DFT results

Formula  Space group  Method  Imaginary part of the dielectric constant due to interband transitions at 3 eV  Imaginary part of the dielectric constant due to interband transitions at 5 eV
LaIn2S4  Cmcm  r2SCAN  3.5  10